Rb2Ba3Cu2Sb2S10 (C2/m), electrons
functional: r2SCAN with spin–orbit coupling
Seebeck coefficient S at T = 900 K and doping concentration 1e+18 cm⁻³: -718 μV/K
Seebeck coefficient S at T = 900 K and doping concentration 1e+19 cm⁻³: -523 μV/K
Seebeck coefficient S at T = 900 K and doping concentration 1e+20 cm⁻³: -325 μV/K
Seebeck coefficient S at T = 900 K and doping concentration 1e+21 cm⁻³: -130 μV/K

Fe2P-type dipalladium silicide
functional: HSE06 hybrid DFT
N(E) within ~0.2 eV of EF: 0.167 states/eV per atom

RuLaBa2O6 (C2/m)
functional: PBEsol, on the structure from r2SCAN, of the electrons alone, at long wavelengths
refractive index n (PBEsol): 2.752
PBEsol-calculated refractive-index anisotropy Δn: 0.188

ZnPd14Hf (P4/mmm)
functional: r2SCAN meta-GGA
avg. Bader charge (Hf): 1.87 e
avg. Bader charge (Pd): -0.18 e
avg. Bader charge (Zn): 0.60 e

monolayer HfS2 on Ca2N
functional: r2SCAN+rVV10 with HSE06 band edges
remark: the sheet didn't stay whole; this method failed a lab check: a barrier's change between two contacts, against spectra
barrier height ΦBn: 0.171 eV
barrier height ΦBp: 1.88 eV

Ir12MnCr3 (P4/mmm)
functional: r2SCAN meta-GGA
unscreened plasma frequency: 5.72 eV
root-mean-square Fermi velocity: 5.05 ×10⁵ m/s
ρ0λ product: 8.35 ×10⁻¹⁶ Ω m²
minimum plasma frequency: 5.02 eV
largest principal plasma frequency: 6.04 eV
best-axis ρλ: 7.42 ×10⁻¹⁶ Ω m²

BaPt4Sn2 (I4/mcm)
functional: r2SCAN meta-GGA
Sn 5p PDOS per atom integrated over occupied states: 2.8
Sn 5p-band center vs. EF (occupied states): -3.90 eV

NiFe2Cr (Cmm2)
functional: r2SCAN meta-GGA
avg. Bader charge (Cr): 0.35 e
avg. Bader charge (Fe): 0.02 e
avg. Bader charge (Ni): -0.39 e